DFT results

## SnCO₃ (#62)
r²SCAN results
average electron effective mass: 1.30 m₀

## CuNb2O6 (Pbcn)
r²SCAN results
magnetization M: 0.0 μB per atom

## Sn₄Zn₂Sr₃ (#12)
r²SCAN results
density of states at the Fermi level with spin-orbit coupling: 0.20 per eV per atom

## C16H24N6O6S2 (P-1)
r2SCAN+rVV10 results
mean net atomic charge of C from Bader analysis: 0.20 e
mean net atomic charge of H from Bader analysis: 0.27 e
mean net atomic charge of O from Bader analysis: -1.41 e
mean net atomic charge of N from Bader analysis: -1.34 e
mean net atomic charge of S from Bader analysis: 3.36 e

## In₂Co₂Si₃ (#164)
r²SCAN results
formation enthalpy: -0.3 eV/atom

## anti-ThCr2Si2-type BiGd₂O₂, under biaxial strain of +2% in the (001) plane, other dimensions fixed
r²SCAN results
lowest optical-branch frequency at the BZ center (negative for an imaginary mode): 46.75 cm⁻¹

## Co₉MnV₂ (#123)
r2SCAN+SOC results
magnetization due to electron spin: 1.15 T

## α-germanium nitride, Nd substitutional on Ge, 6c site (0.08, 0.51, 0)
r2SCAN with HSE06 band edges results
non-4f unpaired-electron count for net charge +3: 0.00
non-4f unpaired-electron count for net charge 0: 1
non-4f unpaired-electron count for net charge -1: 0.00

## TiGa₅Y₃O₁₄ (#150), positive charge carriers (holes)
r2SCAN+SOC results
Seebeck coefficient α for a doping density of 1e+18/cm³ at 300 K: 676 μV/K
Seebeck coefficient α for a doping density of 1e+19/cm³ at 300 K: 478 μV/K
Seebeck coefficient α for a doping density of 1e+20/cm³ at 300 K: 280 μV/K
Seebeck coefficient α for a doping density of 1e+21/cm³ at 300 K: 90 μV/K

## Al₄PtSc₂Ge₂ (#139)
TPSS results
D(E) averaged from about 0.2 eV below to about 0.2 eV above EF: 0.402 states/eV per atom

## Sr3La4O9 (R3)
r²SCAN results
density ρ: 5.37 g/cm3

## Fm-3m SrS(100) on Pnma SrCaSi(100)
r2SCAN+rVV10 with HSE06 band edges results
valence band offset of the film with respect to the substrate: -2.80 eV
conduction band offset of the film with respect to the substrate: -0.224 eV

## GaNi₅Mg₂B₂ (#127)
r²SCAN results
Ni 3d projected DOS at the Fermi level (states/eV per Ni atom): 0.73
Ga 4s projected DOS at the Fermi level (states/eV per Ga atom): 0.052
Ga 4p projected DOS at the Fermi level (states/eV per Ga atom): 0.32
B 2p projected DOS at the Fermi level (states/eV per B atom): 0.47

## TlGeSbCl₆ (#149)
GGA-PBEsol results
formation enthalpy: -0.9 eV/atom

## BiLuO₃ (#62)
r²SCAN results
average Lu vibrational frequency ωav: 130 cm⁻¹
average Bi vibrational frequency ωav: 107 cm⁻¹
average O vibrational frequency ωav: 361 cm⁻¹

## AlZn₂Pd (#194)
r²SCAN results
volume per atom: 15 Å³/atom